r2SCAN predicts that BaNi2Zn intermetallic [Pmma, no. 51] has an average Bader charge of Ba of 1.12 e, an average Bader charge of Ni of -0.33 e and an average Bader charge of Zn of -0.46 e.

r2SCAN predicts that Ti6MoRh5 intermetallic [Cmmm, no. 65] has an average Bader charge of Ti of 1.40 e, an average Bader charge of Mo of -0.89 e and an average Bader charge of Rh of -1.51 e.

r²SCAN+rVV10 gives C26H16CuN4O4 [P-1] an average Bader charge of N of -1.30 e, an average Bader charge of H of 0.11 e, an average Bader charge of Cu of 1.15 e, an average Bader charge of C of 0.28 e and an average Bader charge of O of -1.23 e.

r2SCAN gives calcium germanide (Ca3Ge) [Cmcm, no. 63] an average Bader charge of Ge of -2.76 e.

r²SCAN+rVV10 gives lithium thallium copper chloride (LiTl2CuCl4) [Fddd, no. 70] an average Bader charge of Li of 0.88 e, an average Bader charge of Tl of 0.75 e, an average Bader charge of Cu of 0.60 e and an average Bader charge of Cl of -0.75 e.

r²SCAN+rVV10 predicts that barium magnesium phosphide (BaMgP) [P4/nmm, no. 129] has an average Bader charge of Ba of 0.89 e, an average Bader charge of Mg of 1.59 e and an average Bader charge of P of -2.40 e.

r2SCAN gives Mg5Ru intermetallic [C2/m, no. 12] an average Bader charge of Mg of 1.11 e and an average Bader charge of Ru of -5.56 e.

r2SCAN predicts that scandium titanium selenide (ScTiSe3) [C2/m, no. 12] has an average Bader charge of Sc of 1.77 e, an average Bader charge of Ti of 1.63 e and an average Bader charge of Se of -1.14 e.

r²SCAN+U predicts that strontium iron ruthenium oxide (Sr3Fe2RuO9) [P4/mmm, no. 123] has an average Bader charge of Sr of 1.64 e, an average Bader charge of Fe of 1.92 e, an average Bader charge of Ru of 2.14 e and an average Bader charge of O of -1.21 e.

r²SCAN+rVV10 predicts that bismuth antimonide (Bi11Sb) [Cm, no. 8] has an average Bader charge of Bi of 0.02 e and an average Bader charge of Sb of -0.17 e.

r2SCAN gives potassium fluoride (K2F13) [P-1, no. 2] an average Bader charge of K of 0.93 e and an average Bader charge of F of -0.14 e.

r²SCAN+rVV10 predicts that C4H8F4MoN2O4Zn [P3121, no. 152] has an average Bader charge of F of -0.73 e.

r2SCAN predicts that tantalum niobium gallium boride (TaNbGaB) [P-3m1, no. 164] has an average Bader charge of Ta of 1.25 e, an average Bader charge of Nb of 1.16 e, an average Bader charge of Ga of -0.70 e and an average Bader charge of B of -1.72 e.

r2SCAN predicts that thallium europium tungsten oxide (TlEuW2O8) [C2/c, no. 15] has an average Bader charge of Tl of 0.86 e, an average Bader charge of Eu of 2.22 e, an average Bader charge of W of 3.07 e and an average Bader charge of O of -1.15 e.

r2SCAN predicts that Y2Pt9Bi intermetallic [P4/mmm, no. 123] has an average Bader charge of Y of 1.81 e, an average Bader charge of Pt of -0.52 e and an average Bader charge of Bi of 1.06 e.

r²SCAN+rVV10 gives uranium monobismuthide [R-3m, no. 166] an average Bader charge of U of 1.46 e and an average Bader charge of Bi of -1.46 e.